First-principles data

According to PBEsol, trigonal ordered HgS0.5Te0.5 (P3m1) has a cell volume V of 119.8 Å³, a number of atoms in the cell of 4 and a volume per atom of 29.96 Å³.
According to r²SCAN, TiVInC (P63mc) has a unit-cell volume of 112.8 Å³ and a number of formula units Z of 2.
At the r²SCAN+U level, monoclinic NaMn3O6 (C2/m) shows a unit cell volume of 247.2 Å³ and a number of formula units Z of 2.
According to r²SCAN, rhombohedral ordered Cs0.5Rb0.375Na0.125F (R-3m) has a cell volume (hexagonal axes, 48 atoms) of 1125 Å³.
According to PBE, rhombohedral ordered Al0.5Ga0.5InO3 (R3) has a unit cell volume (hexagonal axes, 30 atoms) of 333.4 Å³ and a volume per atom of 11.11 Å³.
According to HSEsol, LaIr3 (R-3m) has a cell volume (hexagonal axes) of 645.1 Å³ and a number of formula units Z of 9.
According to r²SCAN, orthorhombic Sc3Mn2IrGe3 (Amm2) has a unit cell volume (18 atoms) of 306.4 Å³.
At the PET-OMat-S (machine-learned potential) level, tetragonal LaBC (I4mm) shows a cell volume (6 atoms) of 112.2 Å³ and a volume per atom of 18.69 Å³.
According to r²SCAN+rVV10, triclinic Sr3Y2Sb4 (P1) has a cell volume (Z = 3) of 884.5 Å³.
At the BLYP level, monoclinic Pr2Te4O11 (C2/c) shows a unit cell volume (Z = 4) of 1192 Å³ and a volume per atom of 17.53 Å³.
At the PBEsol level, hexagonal MnGaO3 (P63/mmc) shows a unit cell volume of 103.4 Å³, a number of atoms in the cell of 10 and a volume per atom of 10.34 Å³.
According to LDA, calcite-type zinc(II) carbonate has a unit cell volume (hexagonal axes, 30 atoms) of 267.3 Å³ and a volume per atom of 8.910 Å³.